* Ag4ZnAl [Cmmm]: r²SCAN second-order elastic constant C11 173 GPa, second-order elastic constant C12 107 GPa, second-order elastic constant C13 48.8 GPa, second-order elastic constant C22 108 GPa, second-order elastic constant C23 106 GPa, second-order elastic constant C33 173 GPa